First-principles data

hybrid DFT (HSE06) run on sinoite (disilicon dinitride oxide), v_Si-H_i associate (remark: the host may rearrange around v_Si–H_i(+1); v_Si can rearrange into a lower defect) finished: pair binding energy (positive means attraction) for v_Si× + H_i• ⇌ (v_Si-H_i)• = 2.18 eV